Simulation summary

We ran r²SCAN+U on URb$_2$I$_2$Cl$_4$ (No. 139) and found that its cell volume is 683.1 Å³ and its number of formula units Z is 2.
When Cu2SnGeO6 (R3) is calculated with PBEsol, the volume of the unit cell (hexagonal axes) is 309.3 Å³ and the number of atoms in the cell is 30.
We ran LDA on ordered Mg<sub>0.5</sub>Zn<sub>0.5</sub>O (R3m, rhombohedral) and found that its unit cell volume (hexagonal axes) is 136.9 Å³ and its number of atoms in the cell is 12.
When CuPt (P4/mmm) is calculated with MEAM (force field), the conventional cell volume (2 atoms) is 27.01 Å³ and the volume per atom is 13.50 Å³.
We ran TM on CsSnSbBr<sub>6</sub> (P312, trigonal) and found that its conventional cell volume is 381.0 Å³ and its number of formula units Z is 1.
When CsDyW<sub>2</sub>O<sub>8</sub> (Pccm, orthorhombic) is calculated with r²SCAN+rVV10, the unit cell volume is 379.2 Å³ and the number of atoms in the cell is 24.
When Tl4SrI6 (P4/mnc) is calculated with r²SCAN+rVV10, the unit cell volume is 858.4 Å³ and the number of atoms in the cell is 22.
We ran r2SCAN on AuNb$_3$N (No. 221) and found that its cell volume is 76.30 Å³, its number of atoms in the cell is 5 and its volume per atom is 15.26 Å³.
When ThOS (P4/nmm, tetragonal) is calculated with HSE06, the unit cell volume (Z = 2) is 105.7 Å³.
When Ta<sub>3</sub>HfV<sub>2</sub>C<sub>6</sub> (P4mm, tetragonal) is calculated with optB88-vdW, the cell volume V (12 atoms) is 130.1 Å³.
We ran PBEsol on AlB2-type ScB<sub>2</sub> and found that its unit cell volume is 29.56 Å³ and its number of formula units Z is 1.
We ran rVV10 on Bi2Sb2S3Te3 (R-3m) and found that its unit cell volume (hexagonal axes) is 906.7 Å³ and its number of formula units Z is 3.
We ran MACE-MPA-0 (machine-learned potential) on Y<sub>2</sub>NiZn (P4/mmm, tetragonal) and found that its volume of the unit cell (Z = 1) is 84.49 Å³.
When CdAgRhH<sub>6</sub> (F-43m, cubic) is calculated with MS2, the cell volume (Z = 4) is 317.7 Å³.
We ran r2SCAN on Sr<sub>2</sub>GaPO<sub>6</sub> (Fm-3m, cubic) and found that its cell volume is 415.8 Å³ and its number of atoms in the cell is 40.
We ran PBEsol on AlAs and found that its volume of the conventional unit cell is 183.7 Å³ and its number of atoms in the cell is 8.
When LaCuO<sub>3</sub> (Ama2, orthorhombic) is calculated with PBEsol, the unit cell volume is 272.5 Å³ and the number of formula units Z is 4.
We ran r2SCAN on AgCuIn2 (P-6m2) and found that its unit cell volume is 76.80 Å³ and its number of atoms in the cell is 4.
When SrCd<sub>2</sub>As<sub>2</sub> (P-3m1, trigonal) is calculated with PBEsol, the conventional cell volume is 125.3 Å³ and the number of formula units Z is 1.
We ran r2SCAN on C (Fd-3m, cubic) and found that its unit cell volume (8 atoms) is 45.24 Å³.
When Sr<sub>2</sub>Sc<sub>2</sub>O<sub>5</sub> (C2/m, monoclinic) is calculated with SevenNet-0 (machine-learned potential), the unit cell volume is 274.0 Å³, the number of formula units Z is 2 and the volume per atom is 15.22 Å³.
We ran r²SCAN+rVV10 on AuInSe<sub>2</sub> (I-42m, tetragonal) and found that its unit cell volume is 443.4 Å³ and its number of formula units Z is 4.
We ran SevenNet-l3i5 (machine-learned potential) on Ti<sub>2</sub>VO<sub>4</sub> (Fdd2, orthorhombic) (remark: doubtful: it relaxed to a cell whose proportions differ from the given one's by over 8%) and found that its volume of the unit cell is 583.2 Å³ and its number of atoms in the cell is 56.
When TiTaV<sub>2</sub>Ge<sub>2</sub> (P4mm, tetragonal) is calculated with r2SCAN, the unit cell volume is 90.27 Å³ and the number of formula units Z is 1.